Simulation summary

## monoclinic TiSbSe₂Te₂ in Pm
DFT-PBE results
volume of the unit cell: 182.8 Å³
number of atoms in the cell: 6

## tetragonal RuCrZrMo in P4mm
DFT-r2SCAN results
volume of the unit cell (4 atoms): 61.88 Å³

## MnFe3Co2Si2 in P-4m2
DFT-PBE results
volume of the unit cell (8 atoms): 87.84 Å³

## K2SnF6 in P-3m1
DFT-PBE results
volume of the unit cell (9 atoms): 149.2 Å³

## TbSF in P4/nmm
DFT-r2SCAN results
volume of the unit cell: 97.92 Å³
number of formula units Z: 2

## triclinic Ga₂RaSiS₆ in P1
DFT-r2SCAN results
volume of the unit cell (10 atoms): 237.6 Å³
volume per atom: 23.76 Å³

## orthorhombic ordered Sn₀.₂Ge₀.₇Si₀.₁ in Imm2
DFT-r2SCAN results
volume of the unit cell: 496.0 Å³
number of atoms in the cell: 20
volume per atom: 24.80 Å³

## rhombohedral NbTaC₂ in R-3m
DFT-PBE results
volume of the unit cell (hexagonal axes): 133.8 Å³
number of formula units Z: 3